DFT results

CdBeO2 in I-42d, #122; r2SCAN (remark: signs depend on the cell's orientation); piezoelectric strain coefficient (d14): 6.7 pC/N; piezoelectric strain coefficient (d36): 20.6 pC/N
HgZn2Te3 in Cc, #9; r2SCAN+rVV10 and r2SCAN (remark: signs depend on the cell's orientation); piezoelectric strain coefficient (d31): -0.5 pC/N; piezoelectric strain coefficient (d32): 0.4 pC/N; piezoelectric strain coefficient (d33): 0.5 pC/N; piezoelectric strain coefficient (d35): 0.2 pC/N
Na2MnGeO4 in Pc, #7; r2SCAN+U and HSE06 (remark: signs depend on the cell's orientation); piezoelectric strain coefficient (d31): -0.4 pC/N; piezoelectric strain coefficient (d32): 0.2 pC/N; piezoelectric strain coefficient (d33): 0.1 pC/N; piezoelectric strain coefficient (d35): 8.5 pC/N